Calculations on La2Zr2O7 (space group Fd-3m) with r2SCAN meta-GGA yield a specific heat capacity at 300 K of 0.397 kJ/(kg K).
Calculations on ordered In0.875Al0.125Sb (space group F-43m, No. 216) with r2SCAN+rVV10 yield a specific heat capacity at 300 K of 0.213 kJ/(kg K).
Calculations on ScY3O6 (space group R-3, No. 148) with r2SCAN meta-GGA yield a specific heat capacity at 300 K of 0.493 kJ/(kg K).
Calculations on ordered InSb0.25As0.75 (space group P-43m, No. 215) with r2SCAN+rVV10 yield a specific heat capacity at 300 K of 0.238 kJ/(kg K).
With r2SCAN+U, we obtain for majindeite (Mo3Mg2O8) a specific heat capacity at 300 K of 0.504 kJ/(kg K).
Calculations on trigonal yttrium oxide fluoride with r2SCAN meta-GGA yield a specific heat capacity at 300 K of 0.511 kJ/(kg K).